First-principles data

| Compound | Space group | Method | Unit-cell volume [Å³] | Number of formula units Z |
|---|---|---|---|---|
| AlIrTa2O8 | Cmm2 | HSE | 256.8 | 2 |